Simulation summary

Formula	Space group	Case	Theory	Remark	Result
C3H16N6O2S3	#15	-	r²SCAN+rVV10	-	convex hull distance ΔE_hull 30 meV per atom; cohesive energy of the solid 3.89 eV atom⁻¹; crystallographic density D_x 1.55 g/cm^3
CaSn2Sb2	#166	-	r²SCAN+rVV10	-	CIE L* 79; redness (a*) -1; CIE b* -6; C* value in CIELAB color space 6
Hf3Ni2Ru	#123	-	r2SCAN	-	Ru quadrupolar coupling magnitude 14.9 MHz; highest Ru NQR frequency 4.48 MHz
MgNi5As2	Immm	-	r2SCAN	-	intraband plasma frequency 2.93 eV; root-mean-square Fermi velocity 2.82 ×10⁵ m/s; product of electrical resistivity ρ and carrier mean free path λ 18.5 ×10⁻¹⁶ Ω m²; smallest principal plasma frequency 2.60 eV; largest principal value of ω_p 3.10 eV; ρλ product along the best axis 15.9 ×10⁻¹⁶ Ω m²
L10 CoNi(110)	-	5.1 Å film	PBEsol+DMFT	-	largest long-lived d-shell local moment in the paramagnetic state 1.694 μ_B; maximum equal-time d-shell moment 1.893 μ_B
TlGa3Cl8	#12	-	r²SCAN+rVV10	-	CBM effective mass 1.40 m_e
MnVF4	#65	-	r²SCAN+U	-	vibrational free energy at 50 K 49 meV per atom; vibrational free energy at 100 K 47 meV per atom; vibrational free energy at 200 K 35 meV per atom; vibrational free energy at 298 K 14 meV per atom; vibrational free energy at 600 K -89 meV per atom; vibrational free energy at 1000 K -283 meV per atom
LuClBr2	#12	-	r²SCAN+D3(BJ)	-	crystallographic density D_x 4.801 g/cm^3; average nearest-neighbor distance 2.667 Å; a 6.935 Å; lattice constant b 11.66 Å; c-axis lattice parameter 6.715 Å; ∠(a, c) of the conventional cell 109.5 deg
Ba2Cu2PaS5	C2/m	-	r2SCAN	-	Cu quadrupolar coupling magnitude 12.7 MHz; highest Cu NQR frequency 6.51 MHz
NiNb3S6	#182	-	r2SCAN	-	minimum Ni–S interatomic distance 2.40 Å; minimum Nb–S interatomic distance 2.47 Å
TiNb3Mn8	Cm	-	r2SCAN	-	log-log slope of magnetic moment versus volume 1.89; bulk modulus 94.2 GPa
silver aluminum disulfide	#156	Ag 3d5/2 XPS peak	HSE06	-	binding energy below the valence band edge 365.05 eV
Ba2Ag2Zn15	#166	-	r2SCAN	-	CIE L* 87; redness (a*) 0.00; CIE b* -1; C* value in CIELAB color space 1
dipotassium monofluorophosphate(100)	#62	top layer K, then F, from the bulk band edges	r2SCAN	-	surface electron affinity -0.5 eV
LiPaNSe	R-3m	-	r2SCAN	-	mean Li Bader volume 3.5 Å3; mean Pa Bader volume 19.3 Å3; mean N Bader volume 13.5 Å3; mean Se Bader volume 35.1 Å3
PtTeS/WSi2N4 van der Waals heterostructure	-	-	HSE06 with r²SCAN's spin-orbit shift	unreliable, as it has next to no gap	calculated band gap of WSi2N4 2.730 eV; calculated band gap of PtTeS 1.230 eV